First-principles data

[HSE06] ordered In0.25Al0.25Ga0.5Sb in Amm2: lowest optical phonon at the zone centre (negative if imaginary) = 38.92 cm⁻¹
[GGA-PBEsol] Nb6As5P in P-62m, cell parameters taken from Mo6As5P: lowest optical phonon at the zone centre (negative if imaginary) = 137.2 cm⁻¹